Calculated properties

K2Er2PaS6 (C2/m, no. 12); r²SCAN+rVV10; site moments without 4f moments (Pa): 0.90 μB